First-principles data

CrGeMnRu (F-43m)
functional: r2SCAN with spin–orbit coupling
orbital magnetic moment of manganese with spins along the a axis: 0.014 Bohr magnetons
orbital magnetic moment of ruthenium with spins along the a axis: -0.027 Bohr magnetons

AgNiPd4 (P4/mmm)
functional: r²SCAN
magnetic moment: 0.30 μ_B/atom

C2NbTi (C2/m)
functional: r²SCAN
computed bandgap energy: 0.00 eV

N3PSr2 (Cmcm)
functional: r²SCAN
average Bader charge of Sr: 1.50 e
average Bader charge of P: 3.49 e
average Bader charge of N: -2.16 e

Ru2In3Pb (Pmma)
functional: DFT-LDA
remark: doubtful: it includes the strain energy of another functional's geometry
energy relative to the Fmmm ordering: 2.329 meV atom⁻¹

AuCu3-type LaPb3
functional: PBEsol with spin–orbit coupling
unscreened plasma energy ħω_pl: 5.0 eV
rms Fermi velocity: 0.59 ×10⁶ m/s
Allen–Dynes logarithmically averaged phonon energy: 7.3 meV
α²F(ω)/ω-weighted RMS phonon energy: 8.3 meV
product λ⟨ω²⟩ of electron-phonon coupling strength and mean-square phonon energy: 57 meV²
energy below which phonons contribute 50% of the EPC constant λ: 7.5 meV

Ag4Bi3Ca4Sb (I4mm)
functional: r²SCAN
B_0: 48 GPa

Ba2NpO6Sc (C2/m)
functional: HSE
computed minimum direct band gap: 2.77 eV

silicon magnesium oxynitride glass (Si0.95Mg0.05O1.593N0.238)
functional: r2SCAN+rVV10
remark: a learned potential made the glass; the cells have voids
harmonic specific heat at 100 K: 0.245 kJ/(kg K)
harmonic specific heat at 150 K: 0.397 kJ/(kg K)
harmonic specific heat at 200 K: 0.527 kJ/(kg K)
harmonic specific heat at 250 K: 0.638 kJ/(kg K)
harmonic specific heat at 300 K: 0.732 kJ/(kg K)
harmonic specific heat at 400 K: 0.875 kJ/(kg K)

Ni2Mn3Sb(PO4)6 (P1)
functional: r2SCAN+U
fully spin-polarised energy range at the top of the valence band: 0.36 eV
width of the fully spin-polarized energy window above the CBM: 0.03 eV

bilayer with MoSTe on top of indium monoselenide
functional: r2SCAN+rVV10 with HSE06 band edges
CBM of MoSTe relative to InSe: 0.756 eV

Y4IrSeS2 (P2/m)
functional: r²SCAN
C11: 124 GPa
C12: 49.4 GPa
C13: 55.4 GPa
C22: 139 GPa
C23: 56.0 GPa
C33: 120 GPa